Simulation summary

We ran SevenNet-l3i5 (machine-learned potential) on orthorhombic TaMo2 (space group Cmmm) and found that its unit cell volume (12 atoms) is 199.2 Å³. When rhombohedral HfAl4C5 (space group R-3m) is calculated with SevenNet-l3i5 (machine-learned potential), the unit cell volume (hexagonal axes) is 308.9 Å³ and the number of formula units Z is 3. We ran r²SCAN on rhombohedral KYSe2 (space group R-3m) and found that its unit cell volume (hexagonal axes) is 348.7 Å³ and its number of formula units Z is 3. When Ga2Al2NP3 (space group P1) is calculated with GGA-PBE, the unit cell volume (Z = 1) is 143.5 Å³. We ran GGA-PBE on tetragonal IrPd (space group P4/mmm) and found that its unit cell volume (2 atoms) is 29.55 Å³ and its volume per atom is 14.77 Å³. When monoclinic Ca2Pb3O8 (space group C2/m) is calculated with vdW-DF3-opt2, the unit cell volume (26 atoms) is 400.2 Å³ and the volume per atom is 15.39 Å³. When tetragonal FeSn4 (space group P4/mcc) is calculated with r²SCAN (remark: doubtful), the unit cell volume is 226.6 Å³ and the number of formula units Z is 2. We ran PET-OMAD-S (machine-learned potential) on orthorhombic WS3 (space group Cmcm) and found that its unit cell volume is 404.6 Å³ and its number of atoms in the cell is 16. We ran r2SCAN+D4 on monoclinic TaTeSe (space group Cm) and found that its unit cell volume (18 atoms) is 445.3 Å³ and its volume per atom is 24.74 Å³. When trigonal RbKCd2Sb2 (space group P-3m1) is calculated with PET-OMAD-S (machine-learned potential), the unit cell volume is 210.4 Å³ and the number of atoms in the cell is 6. When orthorhombic Co3Ni13 (space group Amm2) is calculated with r²SCAN, the unit cell volume is 337.9 Å³, the number of atoms in the cell is 32 and the volume per atom is 10.56 Å³. We ran r²SCAN on ScIn3O3 (space group P-3) and found that its unit cell volume is 1161 Å³ and its number of formula units Z is 10.